r2SCAN, of the electrons alone, at long wavelengths predicts that K3Na(SO4)2 (P-3m1) has a birefringence Δn of 0.015 and a refractive index of 1.517. Experiment gives it a size of the birefringence of 0.006 (glaserite) and a refractive index of 1.491 (glaserite, at 589 nm, in the basal plane).
r2SCAN, of the electrons alone predicts that IrICl2 (#12) has a birefringence Δn of 0.506 and a refractive index of 2.335.
r2SCAN, of the electrons alone predicts that GeO(SO4) (C2/c) has a birefringence Δn of 0.067 and a refractive index of 1.748.
r2SCAN, of the electrons alone, at long wavelengths gives NbNS (Pmmn) a birefringence Δn of 1.401 and a refractive index of 3.494.
HSE06, of the electrons alone, at long wavelengths gives KSbO2 (#15) a birefringence Δn of 0.247 and a refractive index of 1.815.
r2SCAN, of the electrons alone gives Li2Zr(CN2)3 (#167) a birefringence Δn of 0.787 and a refractive index of 2.119.
HSE06, of the electrons alone, at long wavelengths predicts that SrTi(BO3)2 (#148) has a birefringence Δn of 0.192 and a refractive index of 1.857.
r2SCAN, of the electrons alone predicts that lead monoxide (#62) has a birefringence Δn of 0.235 and a refractive index of 2.581. As measured, PbO (massicot, Pbcm) has a size of the birefringence of 0.2 (at 671 nm, greatest minus least index, Li light). As measured, PbO (phase not stated) has a refractive index of 2.61.